cubic CoNi₃Al₄ (space group #229) / SevenNet-0 (machine-learned potential) / cell volume: 191.0 Å³ / number of atoms in the cell: 16